{"formula": "Zr4Ni2N", "sg": "#227", "xc": "r2SCAN", "Drude plasma frequency [eV]": 1.90, "Fermi-surface rms average of vF [×10⁵ m/s]": 1.92, "ρ0 × λ [×10⁻¹⁶ Ω m²]": 28.2}
{"formula": "CdAs2", "sg": "I4122", "xc": "PET-OMAD-S (machine-learned potential)", "single-crystal elastic constant C44 [GPa]": 29.82, "Poisson's ratio (Hill)": 0.303}
{"formula": "Cu2CdGeTe3Se", "sg": "#8", "xc": "r2SCAN", "r2SCAN electron-phonon coupling constant λ at a doping of 0.05 holes per atom": 0.151, "r2SCAN logarithmically averaged phonon energy ħω_log at a doping of 0.05 holes per atom [meV]": 8.9, "anisotropic Tc at a doping of 0.05 holes per atom (r2SCAN) [K]": 0.0, "r2SCAN superconducting transition temperature at a doping of 0.05 holes per atom [K]": 0.0}
{"formula": "Rb3TiOF5", "sg": "#107", "xc": "r2SCAN", "heat of formation [eV per atom]": -3.2}